Calculated properties

Calculations on Ca₇Mg₂Sr₂ (C2/m) with r2SCAN meta-GGA yield an E_hull of 91 meV per atom, a cohesive energy of the solid of 1.91 eV per atom, a N(E_F) of 1.10 per eV per atom, a bare Sommerfeld coefficient of 28.5 mJ/(mol K²) and a calculated density of 1.83 g/cm3.
With r2SCAN meta-GGA, we obtain for BaRhSn₂ (Cmcm) an E_hull of 0.0 meV per atom, a cohesive energy of the solid of 4.20 eV per atom, a N(E_F) of 0.43 per eV per atom, a bare Sommerfeld coefficient of 4.04 mJ/(mol K²), a calculated density of 7.38 g/cm3 and a DFT+SOC formation energy of -0.697 eV per atom.